First-principles data

Calculations on Al$_2$B$_5$ in #12 with r2SCAN yield a formation energy per atom of 0.0 eV per atom. Calculations on PtV$_2$S$_7$ in #12 with r2SCAN+D4 yield a formation energy per atom of -0.7 eV per atom. With LDA, we obtain for CaZn$_2$Si$_2$ in #139 (remark: doubtful: it includes the strain energy of another functional's geometry) a formation energy per atom of -0.3 eV per atom. With r2SCAN, we obtain for InSbTe$_3$ in #160 a formation energy per atom of -0.3 eV per atom. With PBEsol, we obtain for TiBe in Pm-3m a formation energy per atom of -0.1 eV per atom. Calculations on CaSr$_3$Zn$_2$ in #99 with optB88-vdW yield a formation energy per atom of -0.2 eV per atom. With PBEsol, we obtain for Cd2V2O7 in C2/m a formation energy per atom of -2.0 eV per atom. With r2SCAN, we obtain for SrCa2BN3 in P4/mmm a formation energy per atom of -1.2 eV per atom. With r2SCAN, we obtain for Y$_3$MgPt$_{12}$ in #123 a formation energy per atom of -0.9 eV per atom. Calculations on sodium sulphite in #147 with r2SCAN yield a formation energy per atom of -1.8 eV per atom. In the lab, it shows a formation enthalpy of -1100.8 kJ/mol, or -1.9015 eV/atom (298 K). With PET-OMat-S (machine-learned potential), we obtain for InGaSe$_2$ in #2 a formation energy per atom of -0.5 eV per atom. With r2SCAN, we obtain for MoIr$_5$Ga$_4$ in #123 a formation energy per atom of -0.4 eV per atom. With r2SCAN, we obtain for Co6Ga5 in C2/m a formation energy per atom of -0.1 eV per atom. With r2SCAN+rVV10, we obtain for Sr$_8$ZnBi$_5$ in #82 a formation energy per atom of -1.0 eV per atom. With r2SCAN+rVV10, we obtain for W$_4$Sn$_2$TeS$_7$Se$_4$ in #1 (remark: doubtful: it includes the strain energy of another functional's geometry) a formation energy per atom of -0.4 eV per atom. Calculations on Cm$_2$Sb in #139 with r2SCAN+rVV10 yield a formation energy per atom of -0.9 eV per atom. Calculations on PtTiTe$_3$S in #156 with LDA (remark: doubtful: it includes the strain energy of another functional's geometry) yield a formation energy per atom of -0.6 eV per atom. Calculations on LiZn5F12 in Cmmm with r2SCAN yield a formation energy per atom of -2.5 eV per atom. Calculations on HfPt$_5$ in #65 with rev-vdW-DF2 yield a formation energy per atom of -0.8 eV per atom. With PET-MAD-S 1.6 (machine-learned potential), we obtain for In$_5$GaP$_6$ in #12 a formation energy per atom of -0.1 eV per atom. Calculations on orthorhombic Sm$_2$TiO$_5$ with r2SCAN yield a formation energy per atom of -3.7 eV per atom. With r2SCAN, we obtain for Fe3Co2Rh3 in Cmmm a formation energy per atom of -0.1 eV per atom. Calculations on MoMn4Ga in F-43m with r2SCAN yield a formation energy per atom of 0.1 eV per atom. Calculations on SrFeO$_2$ in #63 with WC (remark: doubtful: it includes the strain energy of another functional's geometry) yield a formation energy per atom of -2.1 eV per atom.